Computed values

At the r²SCAN level, BCsLi2S3 (space group Pnma) shows a mean Bader charge (Cs) of 0.84 e, a mean Bader charge (Li) of 0.88 e, a mean Bader charge (B) of 1.74 e and a mean Bader charge (S) of -1.45 e.

At the r²SCAN level, BaSi2 (space group P6/mmm) shows a plasma frequency of 5.32 eV, a rms Fermi velocity of 6.57 ×10⁵ m/s, a resistivity times mean free path of 12.3 ×10⁻¹⁶ Ω m², a lowest plasma frequency of 2.96 eV, a highest plasma frequency of 6.16 eV and a resistivity times mean free path along best axis of 9.27 ×10⁻¹⁶ Ω m².

At the r²SCAN level, Cu12Sr (space group I4/mmm) shows a calculated band gap of 0.00 eV.

According to r²SCAN+rVV10, F2O2Yb (space group C2/m) has a mean electron effective mass of 6.70 m_e.